First-principles data

Ruddlesden-Popper strontium orthotitanate was studied in r2SCAN meta-GGA, where its strongest infrared line wavenumber equals 135 cm^-1, its integrated molar absorption coefficient of the strongest IR band equals 4272 km/mol, its sum of infrared (IR) band intensities equals 9953 km/mol and its highest infrared-active longitudinal optical mode frequency equals 727 cm^-1. Within MACE-MPA-0 (machine-learned potential), Ta2Ti3 (C2/m) (remark: doubtful: it relaxed to a cell whose proportions differ from the given one's by over 8%) is found to have a wavenumber of the lowest-lying optical phonon at the Brillouin zone centre (negative if imaginary) of 71.29 cm^-1. β-lanthanum pentaborate was studied in r2SCAN meta-GGA, where its pressure derivative of the band gap equals 72.0 meV/GPa, its computed ∂E_g/∂(ln V) equals -6.77 eV, its computed a_V (lowest direct gap) equals -7.01 eV and its hydrostatic bulk modulus equals 94.1 GPa. C12H8CoN10 (C2/m) was studied in r2SCAN+rVV10, where its energy above the hull (EAH) equals 331 meV atom⁻¹, its cohesive energy (E_coh) equals 5.12 eV/atom and its density equals 1.66 g/cm3. Within r2SCAN meta-GGA, Ba6Ag2In (Immm) is found to have an elastic constant C11 of 29.5 GPa, an elastic constant C12 of 9.1 GPa, an elastic constant C13 of 8.9 GPa, an elastic constant C22 of 25.2 GPa, an elastic constant C23 of 8.0 GPa and an elastic constant C33 of 32.1 GPa. Within r2SCAN meta-GGA, Lu4Au3Li (P4/mmm) is found to have a C33 of 91.74 GPa, a C44 of 36.07 GPa, a Poisson's ratio (Voigt–Reuss–Hill average) of 0.275, a longitudinal wave velocity of the polycrystalline aggregate of 3.092 km s⁻¹, a shear sound speed (polycrystalline) of 1.723 km s⁻¹ and a θ_D from the mean sound velocity of 203.7 K. La2Sc4InGa5 (I4/mmm) was studied in PET-OMat-S (machine-learned potential), where its bulk modulus B_0 equals 65 GPa. SrMgPt2Al2 (P-3m1) was studied in r2SCAN meta-GGA (remark: metallic, and in good metals electrons carry most of the heat), where its ratio of bulk modulus to shear modulus equals 2.19, its longitudinal wave speed c_L equals 4.11 km s⁻¹, its sound velocity v_T (shear mode) equals 2.19 km s⁻¹, its Debye velocity equals 2.45 km s⁻¹, its Debye temperature (Θ_D) equals 267 K and its minimum lattice thermal conductivity κ_min equals 0.63 W/m-K. aluminum titanate (010)/AlInP2(100) [zincblende (110)] was studied in r2SCAN+rVV10, where its ideal work of separation (W_sep) equals 0.65 J/m^2, its shortest interfacial contact distance equals 1.70 Å and its interface dipole equals 0.54 eV. Within r2SCAN meta-GGA, Rh5Ga4Al (P4/mmm) is found to have a reflectance dip wavelength of 620 nm and a dip reflectivity R_dip of 42 %. Within r2SCAN meta-GGA, SrAg2Si2 (I4/mmm) is found to have a Sr 4d PDOS at E_F (states/eV/Sr atom) of 0.26, an Ag 4d PDOS at E_F (states/eV/Ag atom) of 0.069 and a Si 3p PDOS at E_F (states/eV/Si atom) of 0.39. HAsTeO5 (P21/c) was studied in r2SCAN+rVV10, where its mean force-constant self-term for H equals 194 N/m, its mean force-constant self-term for As equals 761 N/m, its mean force-constant self-term for Te equals 366 N/m and its mean force-constant self-term for O equals 275 N/m.